Calculations on LiTlUSe₃ (Cmcm, orthorhombic) with r2SCAN+rVV10 yield a volume per atom of 27 A^3/atom.
With r2SCAN+rVV10, we obtain for LaYO₂I₂ (P4mm, tetragonal) a m*_DOS (electrons) of 2.2 mₑ, a 300 K effective density of conduction-band states N_C of 8e+19 per cm³, a spacing of the two lowest CBs of 0.28 eV, a hole mass of 0.89 mₑ, a valence-band density-of-states effective mass of 6.4 mₑ and a valence-band effective DOS at 300 K of 4.1e+20 per cm³.
With r2SCAN, we obtain for TaWAs₂ (Imm2, orthorhombic) an aggregate shear-wave velocity V_S of 2.924 km s⁻¹ and a Debye temperature from elastic wave velocities of 378.6 K.
With r2SCAN, we obtain for La₂CuAu₃Ge₄ (P4̄m2, tetragonal) a shortest Au–Ge bond length of 2.53 Å, a shortest Cu–Ge bond length of 2.57 Å and a shortest La–Ge bond length of 3.35 Å.